Calculated properties

| Crystal | Symmetry | Method | Result |
|---|---|---|---|
| orthorhombic lithium indium sulfide | Pna2_1, no. 33 | r2SCAN meta-GGA | dE_g/dT at 300 K -0.90 meV/K; zero-point renormalisation (ZPR) of Eg -191 meV; band gap renormalization at 300 K -373 meV; change in band gap from 0 to 300 K -182 meV; average electronic dielectric constant 4.60 |
| MgCdTeSe | R3m | r2SCAN meta-GGA | slope of Eg(T) at 300 K from lattice expansion alone -0.03 meV/K; implicit (lattice dilation) part of the zero-point bandgap correction -9 meV; thermal expansion contribution to the band gap renormalization at 300 K (including zero-point expansion) -12 meV |
| rhombohedral AlIn3O6 | R-3, no. 148 | r2SCAN meta-GGA | dE_g/dT at 300 K -0.62 meV/K; zero-point renormalisation (ZPR) of Eg -455 meV; band gap renormalization at 300 K -552 meV; change in band gap from 0 to 300 K -97 meV; average electronic dielectric constant 4.00 |
| monoclinic BiO3Sr | - | r2SCAN meta-GGA | dE_g/dT at 300 K -0.37 meV/K; zero-point renormalisation (ZPR) of Eg -260 meV; band gap renormalization at 300 K -304 meV; change in band gap from 0 to 300 K -44 meV; average electronic dielectric constant 7.00 |
| rock salt yttrium mononitride | - | r2SCAN meta-GGA | dE_g/dT at 300 K 0.26 meV/K; zero-point renormalisation (ZPR) of Eg -43 meV; band gap renormalization at 300 K 14 meV; change in band gap from 0 to 300 K 57 meV; average electronic dielectric constant 9.60 |
| sinoite (disilicon dinitride oxide) | - | r2SCAN meta-GGA | dE_g/dT at 300 K -0.63 meV/K; zero-point renormalisation (ZPR) of Eg -614 meV; band gap renormalization at 300 K -711 meV; change in band gap from 0 to 300 K -97 meV; average electronic dielectric constant 3.20 |
| tetragonal Ag2AlGaSe4 | I-4, no. 82 | r2SCAN meta-GGA | dE_g/dT at 300 K -0.21 meV/K; zero-point renormalisation (ZPR) of Eg -68 meV; band gap renormalization at 300 K -98 meV; change in band gap from 0 to 300 K -30 meV; average electronic dielectric constant 6.80 |
| tetragonal CuGaSe4Si | I-4, no. 82 | r2SCAN meta-GGA | dE_g/dT at 300 K -0.62 meV/K; zero-point renormalisation (ZPR) of Eg -94 meV; band gap renormalization at 300 K -227 meV; change in band gap from 0 to 300 K -133 meV; average electronic dielectric constant 7.50 |
| orthorhombic Al5P3Se3 | Pmm2, no. 25 | r2SCAN meta-GGA | constant-volume temperature coefficient of the bandgap at 300 K -0.51 meV/K; constant-volume zero-point band-gap renormalisation -121 meV; constant-volume vibrational band-gap renormalisation at 300 K -224 meV |
| Ba2ZnTeO6 | Fm-3m | r2SCAN meta-GGA | dE_g/dT at 300 K -0.70 meV/K; zero-point renormalisation (ZPR) of Eg -376 meV; band gap renormalization at 300 K -498 meV; change in band gap from 0 to 300 K -122 meV; average electronic dielectric constant 4.30 |
| KMgBr2Cl | P21/m | r2SCAN meta-GGA | constant-volume temperature coefficient of the bandgap at 300 K -1.53 meV/K; constant-volume zero-point band-gap renormalisation -400 meV; constant-volume vibrational band-gap renormalisation at 300 K -730 meV |